Simulation summary

Crystal  Symmetry  Theory  Result  measured
aluminium orthophosphate (AlPO4)  P21  DFT (r2SCAN)  shear modulus 19.9 GPa; Young's modulus 43.0 GPa; Poisson ratio 0.08; density 2.20 g/cm³; hydrostatic bulk modulus 15.6 GPa; universal anisotropy index 1.2  AlPO4 (berlinite, P3121): density = 2.62 g/cm³ (calculated from X-ray cell), bulk modulus = 36 GPa (single crystal, isothermal, K' assumed 4, diamond anvil cell XRD); AlPO4 (α-quartz type, P3121): shear modulus = 33.02 GPa (298 K, Hill average from single-crystal constants, ultrasonic pulse), Poisson's ratio = 0.09 (298 K, Hill average from single-crystal constants, ultrasonic pulse)
InBi  Fm-3m  r2SCAN+rVV10  shear modulus 11 GPa; Young's modulus 30 GPa  -
PdPt6Zn2  C2/m  DFT (r2SCAN)  shear modulus 57.0 GPa; Young's modulus 158 GPa; Poisson ratio 0.38; density 17.5 g/cm³; hydrostatic bulk modulus 225 GPa; universal anisotropy index 1.1  -
MgZn3Te4  P-43m  r2SCAN+rVV10  shear modulus 21 GPa; Young's modulus 54 GPa  -
CaAl2Se4  Cccm  r2SCAN+rVV10  shear modulus 23.1 GPa; Young's modulus 58.2 GPa; Poisson ratio 0.26; density 3.90 g/cm³; hydrostatic bulk modulus 38.7 GPa; universal anisotropy index 1.2  -
LiTi3N4  Cmmm  DFT (r2SCAN)  shear modulus 192 GPa; Young's modulus 457 GPa  -
Fe7Ga  P4/mmm  DFT (r2SCAN)  shear modulus 58 GPa; Young's modulus 157 GPa  -
Heusler Co2ZrAl  -  DFT (r2SCAN)  shear modulus 99 GPa; Young's modulus 244 GPa  -
Li3Zn2Sn4  P63/mmc  DFT (r2SCAN)  shear modulus 29.8 GPa; Young's modulus 73.5 GPa; Poisson ratio 0.23; density 5.34 g/cm³; hydrostatic bulk modulus 46.0 GPa; universal anisotropy index 0.14  -
Ta3Tc  P4/nmm  DFT (r2SCAN)  shear modulus 109 GPa; Young's modulus 282 GPa  -
Fe2O3·5H2O  C2  r2SCAN+U+rVV10  shear modulus 15 GPa; Young's modulus 39 GPa  -
YAg8Al4  I4/mmm  DFT (r2SCAN)  shear modulus 37.0 GPa; Young's modulus 98.9 GPa; Poisson ratio 0.34; density 7.71 g/cm³; hydrostatic bulk modulus 101 GPa; universal anisotropy index 0.92  -
Cr2Ni5Rh2  C2/m  DFT (r2SCAN)  shear modulus 101 GPa; Young's modulus 259 GPa; Poisson ratio 0.28; density 9.45 g/cm³; hydrostatic bulk modulus 199 GPa; universal anisotropy index 0.86  -
LaHfRh  P4/nmm  DFT (r2SCAN)  shear modulus 20 GPa; Young's modulus 55 GPa  -
ordered Zr3Ge0.0625Si0.9375  P1  DFT (r2SCAN)  shear modulus 59 GPa; Young's modulus 152 GPa  -
CuInSnSe4  I-4  r2SCAN+rVV10  shear modulus 19.2 GPa; Young's modulus 48.9 GPa; Poisson ratio 0.28; density 5.52 g/cm³; hydrostatic bulk modulus 36.5 GPa; universal anisotropy index 1.0  CuInSnSe4 (tetragonal): density = 5.58 g/cm³ (calculated from X-ray cell)